DFT (r2SCAN) predicts that rhombohedral Sr(N3)2 in R-3m has a unit cell volume (hexagonal axes) of 339.6 Å³, a number of atoms in the cell of 21 and a volume per atom of 16.17 Å³. rev-vdW-DF2 gives CdPbO2 in P4mm a unit cell volume of 71.35 Å³ and a number of formula units Z of 1. DFT (r2SCAN) predicts that rhombohedral SrTiF6 in R-3m has a unit cell volume (hexagonal axes, 24 atoms) of 309.9 Å³. PBE+U predicts that Cd3MnFeO5 in Cm has a unit cell volume (Z = 2) of 253.2 Å³.